Simulation summary

PET-MAD-S 1.6+D3(BJ) (machine-learned potential) predicts that trigonal In2Ga3Al3As8 (P3m1, #156) (P3m1 configuration, 40% heteroatomic pairs) has a relative energy vs. the P3m1 ordering with 20% heteroatomic pairs of -0.884 meV/atom.